Calculated properties

Q: What does DFT-PBE give for HfMoSi [P3m1]?
A: The unit cell volume is 53.81 Å³, the number of atoms in the cell is 3 and the volume per atom is 17.94 Å³.

Task: estimate the r2SCAN+rVV10 result for ScSbSe3 [P21/m, no. 11].
Answer: unit cell volume (Z = 2) 263.1 Å³ and volume per atom 26.31 Å³

Q: What does MACE-MPA-0 (machine-learned potential) give for vanadium cobalt silicide (VCoSi) [P-62m, no. 189]?
A: The unit cell volume is 108.1 Å³ and the number of atoms in the cell is 9.

Task: estimate the rev-vdW-DF2 result for ZrSe3 (zirconium triselenide) [P21/m, no. 11].
Answer: unit cell volume (8 atoms) 190.8 Å³

Task: estimate the optPBE-vdW result for Ag2ZnSiSe2S2 [C2].
Answer: unit cell volume 372.8 Å³ and number of atoms in the cell 16

Task: estimate the SevenNet-0 (machine-learned potential) result for Cs2Cd2Br3Cl3 [R-3m].
Answer: unit cell volume (hexagonal axes) 987.1 Å³ and number of atoms in the cell 30

Task: estimate the r2SCAN+D3(BJ) result for PtNb2S6 [C2/m].
Answer: unit cell volume (18 atoms) 350.5 Å³

Q: What does SevenNet-0 (machine-learned potential) give for manganese aluminum oxide (MnAlO3) [R-3, no. 148] (remark: not the ground state)?
A: The unit cell volume (hexagonal axes, Z = 6) is 293.7 Å³ and the volume per atom is 9.790 Å³.